Calculated properties

When Nb2AuC (R3m) is calculated with PET-OMAD-S (machine-learned potential), the lowest zone-center optical phonon frequency (negative if imaginary) is 88.74 cm-1.
We ran PET-MAD-S 1.6 (machine-learned potential) on Ti2Ru2C3N (Cmmm) and found that its lowest zone-center optical phonon frequency (negative if imaginary) is -144.5 cm-1.
We ran DFT-HSE06 on BaGeAs2O8 (C2/m) (+1% biaxial strain in the (001) plane, other dimensions held) and found that its lowest zone-center optical phonon frequency (negative if imaginary) is 49.62 cm-1.
When CdCuOS (P4/nmm) (ε_biax = -0.75% in the (100) plane) is calculated with DFT-r2SCAN, the lowest zone-center optical phonon frequency (negative if imaginary) is 24.29 cm-1.
We ran rVV10 on ordered Al2S2Te0.5Se0.5 (Cm) (ε_biax = -1.5% in the (100) plane) and found that its lowest zone-center optical phonon frequency (negative if imaginary) is 39.05 cm-1.
When PbSiGe2 (C2/m) (+2% uniaxial strain along [010]) is calculated with DFT-r2SCAN, the lowest zone-center optical phonon frequency (negative if imaginary) is 34.64 cm-1.
When BaPt3 (R-3m) (-1.5% uniaxial strain along [11-20]) is calculated with DFT-r2SCAN, the lowest zone-center optical phonon frequency (negative if imaginary) is 29.39 cm-1.
We ran optB88-vdW on HfTaNbIr (F-43m) and found that its lowest zone-center optical phonon frequency (negative if imaginary) is 135.6 cm-1.
When D03 Fe3Ga is calculated with DFT-HSE06, the lowest zone-center optical phonon frequency (negative if imaginary) is 150.0 cm-1.
When CsRbLi4BiSb (Pmm2) (at 8 GPa) is calculated with DFT-HSE06, the lowest zone-center optical phonon frequency (negative if imaginary) is 53.10 cm-1.
We ran DFT (LDA) on 1T-VSe2 (P-3m1) (+1.6% biaxial strain parallel to (0001), zero out-of-plane strain) and found that its lowest zone-center optical phonon frequency (negative if imaginary) is 150.4 cm-1.
When In5PAs2Sb2 (C2/m) is calculated with DFT-PBEsol, the lowest zone-center optical phonon frequency (negative if imaginary) is 42.73 cm-1.
When Sr2O5I (C2) is calculated with DFT-r2SCAN, the lowest zone-center optical phonon frequency (negative if imaginary) is 109.2 cm-1.
When KHg2BSe2S2 (Pmn21) (lattice parameters set to AgHg2BSe2S2 values) is calculated with SevenNet-l3i5 (machine-learned potential) (remark: doubtful: this method may have relaxed the cell to another structure than the given one), the lowest zone-center optical phonon frequency (negative if imaginary) is 11.30 cm-1.
We ran DFT-r2SCAN on ordered CuIn0.5Ga0.5Se0.5Te1.5 (P1) (at 6 gigapascals) and found that its lowest zone-center optical phonon frequency (negative if imaginary) is 46.02 cm-1.
When Rb2AsCl5 (I4mm) is calculated with DFT-PBEsol, the lowest zone-center optical phonon frequency (negative if imaginary) is 35.71 cm-1, the average ε∞ is 3.032, the isotropically averaged refractive index n(λ → ∞) is 1.741 and the birefringence Δn (ne − no) is -0.163.
When ordered In0.75Al0.25Sb0.5As0.5 (C2) (at 0.5 gigapascals) is calculated with DFT-r2SCAN, the lowest zone-center optical phonon frequency (negative if imaginary) is 51.07 cm-1.
When InB4N3P2 (Imm2) is calculated with DFT-PBEsol, the lowest zone-center optical phonon frequency (negative if imaginary) is -118.0 cm-1.
We ran EAM (force field) on Ta4Au (I4/m) (remark: doubtful: it relaxed to a cell whose proportions differ from the given one's by over 8%) and found that its lowest zone-center optical phonon frequency (negative if imaginary) is 88.90 cm-1.
When ZrIn2 (Fddd) is calculated with MACE-MPA-0 (machine-learned potential), the lowest zone-center optical phonon frequency (negative if imaginary) is 45.27 cm-1.
When wurtzite MgSe (P63mc) (ε_biax = +2.4% in the (11-20) plane) is calculated with DFT-PBEsol, the lowest zone-center optical phonon frequency (negative if imaginary) is 53.53 cm-1, the κl,avg (300 K) is 17.85 W/mK, the κph(300 K) perpendicular to the c axis is 17.14 W/mK, the κL,c(300 K) is 19.27 W/mK and the Tr(κL)/3 at 300 K with zero isotopic mass variance is 19.23 W/mK.
We ran DFT-PBEsol on BaSrPtI (P21/m) and found that its lowest zone-center optical phonon frequency (negative if imaginary) is 45.96 cm-1.
When Ag2ZnSiSSe3 (Cm) (-2.4% biaxial strain in the (100) plane, other dimensions held) is calculated with DFT-HSE06, the lowest zone-center optical phonon frequency (negative if imaginary) is 40.74 cm-1.
We ran rVV10 on AgAuS2 (C2/m) (ε = +2% along [100], all other strain components zero) and found that its lowest zone-center optical phonon frequency (negative if imaginary) is 47.99 cm-1.